Computed values

compound  symmetry  system  theory  remark  result
ordered Hf0.5Zr0.5O2  No. 7  gallium–yttrium complex (Ga_Hf–Y_Zr), chemically ordered alloy  hybrid DFT (HSE06)  -  Eb for EF = Ev + Eg/2 (positive if bound) -0.06 eV; Eb for neutral pair from neutral constituents (positive if bound) 1.26 eV
ferroelectric orthorhombic HfO2  -  hafnium–oxygen divacancy (V_Hf–V_O)  DFT (r2SCAN)  the host may rearrange around v_Hf–v_O(+2); a lower state of v_Hf–v_O(+2) may be missing; v_Hf(0) can rearrange into a lower defect; the host may rearrange around v_Hf(0); v_Hf can rearrange into a lower defect  Eb for V_Hf× + V_O•• -> (V_Hf-V_O)•• (positive if bound) 1.48 eV
4H-SiC  -  scandium–silicon complex (Sc_Si–Si_C)  DFT (r2SCAN)  -  Eb for Sc_Si× + Si_C• -> (Sc_Si-Si_C)• (positive if bound) 0.93 eV; Eb for Sc_Si× + Si_C× -> (Sc_Si-Si_C)× (positive if bound) 0.55 eV; Eb for Sc_Si′ + Si_C× -> (Sc_Si-Si_C)′ (positive if bound) -0.30 eV
wurtzite GaN  P63mc  B on Ga's site next to Fe on Ga's site  DFT (r2SCAN)  -  Eb for B_Ga• + Fe_Ga× -> (B_Ga-Fe_Ga)• (positive if bound) 0.54 eV; Eb for B_Ga× + Fe_Ga× -> (B_Ga-Fe_Ga)× (positive if bound) 0.04 eV; Eb for B_Ga× + Fe_Ga′ -> (B_Ga-Fe_Ga)′ (positive if bound) 0.20 eV
monoclinic ZnGaInO4  No. 10  zinc–vacancy complex (Zn_Ga–V_In), chemically ordered alloy  hybrid DFT (HSE06)  Zn_Ga–v_In(-4) can rearrange into a lower defect; Zn_Ga–v_In(-4) may not be converged; Zn_Ga–v_In can rearrange into a lower defect  Eb for Zn_Ga′ + V_In′′′ -> (Zn_Ga-V_In)′′′′ (positive if bound) -0.96 eV
monoclinic ZrO2  No. 14  gallium–germanium complex (Ga_Zr–Ge_Zr)  hybrid DFT (HSE06)  the host may rearrange around Ga_Zr–Ge_Zr(+2); the host may rearrange around Ga_Zr(+1); a level of Ga_Zr–Ge_Zr may be missing  Eb for Ga_Zr• + Ge_Zr• -> (Ga_Zr-Ge_Zr)•• (positive if bound) 0.44 eV
β-Ga2O3  C2/m  Al on Ga's site next to C on O's site  hybrid DFT (HSE06)  Al_Ga–C_O(+4) has rearranged away from the named sites  Eb for EF = Ev + Eg/2 (positive if bound) -0.18 eV
zinc-blende Si0.5Ge0.5  No. 216  boron–fluorine complex (B_Ge–F_i), chemically ordered alloy  hybrid DFT (HSE06)  B_Ge–F_i(0) can rearrange into a lower defect; B_Ge–F_i can rearrange into a lower defect; F_i can rearrange into a lower defect  Eb for EF = Ev + Eg/2 (positive if bound) 0.31 eV; Eb for neutral pair from neutral constituents (positive if bound) 1.40 eV
zinc-blende GaAs  No. 216  arsenic–indium complex (As_Ga–In_Ga)  hybrid DFT (HSE06)  -  Eb for p-type limit, EF = Ev (positive if bound) 0.02 eV; Eb for EF = Ev + Eg/2 (positive if bound) 0.00 eV; Eb for n-type limit, EF = Ec (positive if bound) -0.01 eV; Eb for neutral pair from neutral constituents (positive if bound) -0.01 eV
diamond cubic Si  No. 227  carbon–platinum complex (C_Si–Pt_Si)  hybrid DFT (HSE06)  -  Eb for p-type limit, EF = Ev (positive if bound) 0.27 eV; Eb for EF = Ev + Eg/2 (positive if bound) 0.70 eV; Eb for n-type limit, EF = Ec (positive if bound) 0.59 eV; Eb for neutral pair from neutral constituents (positive if bound) 0.70 eV
α-quartz GeO2  P3121  Al on Ge's site next to a vacancy of O  hybrid DFT (HSE06)  a lower state of Al_Ge–v_O(+2) may be missing  Eb for Al_Ge× + V_O•• -> (Al_Ge-V_O)•• (positive if bound) 0.66 eV
bixbyite In2O3  No. 206  molybdenum–fluorine complex (Mo_In–F_i)  hybrid DFT (HSE06)  Mo_In–F_i(+2) is lower with its parts further apart; F_i(+1) can rearrange into a lower defect; F_i can rearrange into a lower defect  Eb for Fermi level at the host's own trapped hole's level (positive if bound) 0.17 eV